{"formula": "CuAuSn8", "sg": "C222", "xc": "GGA-PBE", "cell volume V [Å³]": 510.5, "number of atoms in the cell": 20}
{"formula": "monoclinic LuSbAs", "sg": "C2, monoclinic", "xc": "PET-OMat-S (machine-learned potential)", "cell volume V [Å³]": 578.0, "number of formula units Z": 8}
{"formula": "orthorhombic Ca₄Mn₃Zn", "sg": "Pmm2, orthorhombic", "xc": "SevenNet-0 (machine-learned potential)", "remark": "doubtful: it relaxed to a cell whose proportions differ from the given one's by over 8%", "cell volume V (Z = 1) [Å³]": 217.4}
{"formula": "OsSe2", "sg": "Pa-3", "xc": "BLYP", "cell volume V [Å³]": 231.0, "number of atoms in the cell": 12}